Computed values

## NaCu₃ZrSe₂S₂ (Cmm2)
LDA results
volume of the unit cell (Z = 2): 370.4 Å³

## dizirconium carbide (Zr₂C) (R3̄m)
r²SCAN results
cell volume (hexagonal axes): 156.1 Å³
number of atoms in the cell: 9
volume per atom: 17.34 Å³

## Cs2NaP (P63/mmc)
r²SCAN results
cell volume (Z = 2): 314.1 Å³

## Tl₄TiS₄ (P2₁/c)
r2SCAN+rVV10 results
conventional cell volume (36 atoms): 1002 Å³

## zinc-blende CdS (F-43m)
r2SCANh results
unit cell volume: 202.3 Å³
number of formula units Z: 4

## Ta₂WReS₈ (Pmm2)
PBE+D3(BJ) results
volume of the unit cell (12 atoms): 214.1 Å³
volume per atom: 17.85 Å³

## HfNiGe (F4̄3m)
PBEsol results
volume of the conventional unit cell: 193.4 Å³
number of formula units Z: 4

## RhCo (Pm)
PBEsol results
cell volume (Z = 3): 73.00 Å³
volume per atom: 12.17 Å³

## MoWCoNi₂Si₄ (Cm)
HSE06 results
unit cell volume (Z = 2): 247.7 Å³
volume per atom: 13.76 Å³

## MgWN₂ (P6₃/mmc)
r²SCAN results
unit cell volume: 77.28 Å³
number of atoms in the cell: 8

## vacancy-ordered double perovskite Cs2SnCl6 (Fm-3m)
r2SCAN+D3(BJ) results
unit cell volume (Z = 4): 1099 Å³
volume per atom: 30.52 Å³

## La₂CrCu₃P₄ (P4̄m2)
MS1 results
volume of the conventional unit cell: 170.5 Å³
number of formula units Z: 1